Q: What does rev-vdW-DF2 give for Ac6GeTe5 in P-3m1?
A: The calculated band gap is 0.0 eV.

Task: estimate the HSE06 result for RhAsP in #4.
Answer: calculated band gap 0.9 eV

Q: What does HSE06 give for Cs2LiRhI6 in #164?
A: The calculated band gap is 2.0 eV.

In the lab, unstrained TiCo (Pm-3m) shows a band gap of 0 eV (a metal, no gap).
Q: What does LDA give for B2 TiCo in Pm-3m (+2.25% shear strain between [001] and [110])?
A: The calculated band gap is 0.0 eV.

Task: estimate the HSE06 result for Cs2PdF5 in #123.
Answer: calculated band gap 3.0 eV

Task: estimate the HSE06 result for BaMgPF in P4/nmm.
Answer: calculated band gap 2.5 eV

Task: estimate the r2SCAN result for FeRh5Zn2 in #139.
Answer: calculated band gap 0.0 eV

Q: What does r2SCAN give for Tl2Ta3NbO11 in #15?
A: The calculated band gap is 2.3 eV.